Task: estimate the r2SCAN+rVV10 shifted to the HSE06 gap result for Cs2CePmS4 (P2/m).
Answer: refractive index extrapolated to infinite wavelength 2.02, high-frequency relative permittivity 4.07, refractive index at a wavelength of 589 nm 2.07, long-wavelength Δn 0.065, Δn at 589 nm 0.076 and optical absorption edge at 1 μm⁻¹ (direct transitions only) 3.05 eV

Q: What does r2SCAN shifted to the HSE06 gap give for BaO2Zn (P3121)?
A: The refractive index extrapolated to infinite wavelength is 1.90, the high-frequency relative permittivity is 3.63, the refractive index at a wavelength of 589 nm is 1.95, the long-wavelength Δn is 0.003, the Δn at 589 nm is 0.003 and the Abbe number Vd is 29.

Task: estimate the r2SCAN shifted to the HSE06 gap result for CaMoN2O (P1).
Answer: refractive index extrapolated to infinite wavelength 2.92, high-frequency relative permittivity 8.53, refractive index at a wavelength of 589 nm 3.43, long-wavelength Δn 0.268, Δn at 589 nm 0.589 and optical absorption edge at 1 μm⁻¹ (direct transitions only) 2.08 eV

Task: estimate the r2SCAN shifted to the HSE06 gap result for BaTe2O6 (Cmcm).
Answer: refractive index extrapolated to infinite wavelength 2.01, high-frequency relative permittivity 4.02, refractive index at a wavelength of 589 nm 2.06, long-wavelength Δn 0.098, Δn at 589 nm 0.113 and Abbe number Vd 27

Q: What does r2SCAN+rVV10 shifted to the HSE06 gap give for C2H7NaO4S2 (Pna21)?
A: The refractive index extrapolated to infinite wavelength is 1.60, the high-frequency relative permittivity is 2.55, the refractive index at a wavelength of 589 nm is 1.61, the long-wavelength Δn is 0.026, the Δn at 589 nm is 0.028 and the Abbe number Vd is 51.

Q: What does r2SCAN+rVV10 shifted to the HSE06 gap give for Ba6Br3P2Rh (C2/m)?
A: The refractive index extrapolated to infinite wavelength is 2.58, the high-frequency relative permittivity is 6.67, the refractive index at a wavelength of 589 nm is 3.49, the long-wavelength Δn is 0.104, the Δn at 589 nm is 0.343 and the optical absorption edge at 1 μm⁻¹ (direct transitions only) is 2.05 eV.

Task: estimate the r2SCAN shifted to the HSE06 gap result for CsIrNbO6 (Imma).
Answer: refractive index extrapolated to infinite wavelength 2.67, high-frequency relative permittivity 7.10, refractive index at a wavelength of 589 nm 2.59, long-wavelength Δn 0.411, Δn at 589 nm 0.047 and optical absorption edge at 1 μm⁻¹ (direct transitions only) 1.40 eV

Task: estimate the r2SCAN shifted to the HSE06 gap result for CeNa3Np2S6 (C2/m).
Answer: refractive index extrapolated to infinite wavelength 2.33, high-frequency relative permittivity 5.44, refractive index at a wavelength of 589 nm 2.64, long-wavelength Δn 0.323, Δn at 589 nm 0.634 and optical absorption edge at 1 μm⁻¹ (direct transitions only) 2.10 eV